DFT results

Task: estimate the r2SCAN result for ordered BaMg<sub>2</sub>In<sub>1.5</sub>Ga<sub>0.5</sub> in P-4m2, no. 115.
Answer: Ga quadrupolar coupling constant C<sub>Q</sub> (absolute value) 25.2 MHz and highest NQR transition frequency for Ga 12.6 MHz

Task: estimate the r2SCAN+U+rVV10 result for C<sub>3</sub>H<sub>11</sub>MnNO<sub>8</sub>P<sub>2</sub> in P-1, no. 2.
Answer: Mn quadrupolar coupling constant C<sub>Q</sub> (absolute value) 21.4 MHz and highest NQR transition frequency for Mn 5.73 MHz

Q: What does r2SCAN give for KTl3Cr2O8 in P-3m1?
A: The Cr quadrupolar coupling constant C<sub>Q</sub> (absolute value) is 1.55 MHz and the highest NQR transition frequency for Cr is 0.774 MHz.

Task: estimate the r2SCAN result for ScTa(PO<sub>4</sub>)<sub>2</sub>(SO<sub>4</sub>) in Cc, no. 9.
Answer: Ta quadrupolar coupling constant C<sub>Q</sub> (absolute value) 1490 MHz, highest NQR transition frequency for Ta 313 MHz, electric field gradient V<sub>zz</sub> at S -2.79 ×10²¹ V/m², EFG asymmetry parameter η at the S site 0.35, S quadrupolar coupling constant C<sub>Q</sub> (absolute value) 4.68 MHz and highest NQR transition frequency for S 2.39 MHz

Task: estimate the r2SCAN+rVV10 result for C<sub>8</sub>H<sub>16</sub>B<sub>2</sub>CaN<sub>4</sub> in Ccce, no. 68.
Answer: B quadrupolar coupling constant C<sub>Q</sub> (absolute value) 0.501 MHz, highest NQR transition frequency for B 0.283 MHz, electric field gradient V<sub>zz</sub> at N -9.25 ×10²¹ V/m², EFG asymmetry parameter η at the N site 0.44, N quadrupolar coupling constant C<sub>Q</sub> (absolute value) 4.57 MHz and highest NQR transition frequency for N 3.93 MHz

Q: What does r2SCAN give for RbTcO<sub>3</sub> in P-1, no. 2?
A: The Tc quadrupolar coupling constant C<sub>Q</sub> (absolute value) is 24.9 MHz and the highest NQR transition frequency for Tc is 3.87 MHz.

Task: estimate the r2SCAN result for LaNiRuP<sub>2</sub> in I-4m2, no. 119.
Answer: Ni quadrupolar coupling constant C<sub>Q</sub> (absolute value) 0.486 MHz, highest NQR transition frequency for Ni 0.243 MHz, electric field gradient V<sub>zz</sub> at Ru -1.06 ×10²¹ V/m², EFG asymmetry parameter η at the Ru site 0.00, Ru quadrupolar coupling constant C<sub>Q</sub> (absolute value) 11.8 MHz and highest NQR transition frequency for Ru 3.54 MHz

Q: What does r2SCAN give for LiHP<sub>2</sub>O<sub>6</sub> in C2/c, no. 15?
A: The H quadrupolar coupling constant C<sub>Q</sub> (absolute value) is 0.042 MHz, the highest NQR transition frequency for H is 0.034 MHz, the electric field gradient V<sub>zz</sub> at P is -7.77 ×10²¹ V/m² and the EFG asymmetry parameter η at the P site is 0.54.

Q: What does r2SCAN give for BaCa2LaIn4 in R-3m?
A: The Ca quadrupolar coupling constant C<sub>Q</sub> (absolute value) is 0.737 MHz, the highest NQR transition frequency for Ca is 0.158 MHz, the electric field gradient V<sub>zz</sub> at La is -3.08 ×10²¹ V/m², the EFG asymmetry parameter η at the La site is 0.00, the La quadrupolar coupling constant C<sub>Q</sub> (absolute value) is 15.3 MHz and the highest NQR transition frequency for La is 3.28 MHz.

Q: What does r2SCAN give for TiS (titanium monosulphide) in Pnma, no. 62?
A: The S quadrupolar coupling constant C<sub>Q</sub> (absolute value) is 2.54 MHz and the highest NQR transition frequency for S is 1.27 MHz.

Q: What does r2SCAN give for Ni<sub>7</sub>GaAs<sub>2</sub>Te<sub>2</sub> in I4/mmm, no. 139?
A: The As quadrupolar coupling constant C<sub>Q</sub> (absolute value) is 46.4 MHz, the highest NQR transition frequency for As is 23.2 MHz, the electric field gradient V<sub>zz</sub> at Te is -1.47 ×10²¹ V/m² and the EFG asymmetry parameter η at the Te site is 0.00.

Task: estimate the r2SCAN result for MnPt<sub>4</sub>CuGa<sub>2</sub> in P4/mmm, no. 123.
Answer: Cu quadrupolar coupling constant C<sub>Q</sub> (absolute value) 4.47 MHz and highest NQR transition frequency for Cu 2.24 MHz